DFT (r2SCAN) run on ScYN2 (Pmmn, orthorhombic) finished: unit cell volume = 104.3 Å³, number of formula units Z = 2